First-principles data

DFT (r2SCAN) run on orthorhombic Mg2OS (Pmmn) (remark: without LO-TO splitting) finished: highest phonon wavenumber at q = 0 (without LO–TO splitting) = 610 cm⁻¹
DFT (PBEsol) run on tetragonal ZrSnO4 (I-4m2) (remark: without LO-TO splitting) finished: highest phonon wavenumber at q = 0 (without LO–TO splitting) = 694 cm⁻¹
HSE06+D3 run on CuHgTeI (Pmma) (remark: without LO-TO splitting) finished: highest phonon wavenumber at q = 0 (without LO–TO splitting) = 202 cm⁻¹
DFT (PBEsol) run on LuPtP (P-6m2) (remark: without LO-TO splitting) finished: highest phonon wavenumber at q = 0 (without LO–TO splitting) = 335 cm⁻¹